crystal	symmetry	theory	cell volume V (2 atoms) [Å³]	volume per atom [Å³]
bcc Fe	Im-3m	PBEsol	21.74	10.87